Mn2O3F [Amm2]; r2SCAN+rVV10; net moment 0.00 μB per formula unit
PdPb2 [I4/mcm]; r2SCAN; net moment 0.00 μB per formula unit
MgZrFe$_{4}$ [F$\bar{4}$3m, no. 216]; HSE06; net moment 9.52 μB per formula unit
oxovanadium(IV) hydroxide [C2/c, no. 15]; r2SCAN+U+rVV10; net moment 1.00 μB per formula unit
Magnéli phase W$_{10}$O$_{29}$; vdW-DF3-opt2; net moment 0.00 μB per formula unit
Hf$_{2}$TiPt$_{3}$Zn$_{3}$ [P6$_{3}$/mmc, no. 194]; r2SCAN (remark: the magnetic order is undecided); net moment 0.00 μB per formula unit
HfWO$_{4}$ [Cmmm, no. 65]; r2SCAN+rVV10 (remark: the magnetic order is undecided); net moment 0.00 μB per formula unit
Li$_{10}$Be$_{2}$O$_{7}$ [P$\bar{1}$, no. 2]; PBE; net moment 0.00 μB per formula unit